Crystal, Theory, Remark, Phonon entropy at 300 K [k_B per atom], Vibrational zero-point energy [meV per atom]
a-Al2O3, r2SCAN+rVV10, a learned potential made the glass, 1.56, 91.5
"a-Si0.603C0.397:H (32 at.% H, 2.045 g/cm3)", r2SCAN+rVV10, a learned potential made the glass; the alloy has partly unmixed, 1.25, 138